Simulation summary

Li3BaFeN3 (R-3) / r²SCAN shifted to the HSE06 gap / calculated absorption edge offset above E_g 0.02 eV / direct absorption edge (α = 10 μm⁻¹) 2.83 eV / coefficient of direct absorption for 589 nm light 0.00 per μm / ideal solar cell efficiency for a 0.5 μm thick absorber with direct absorption only 12.8 %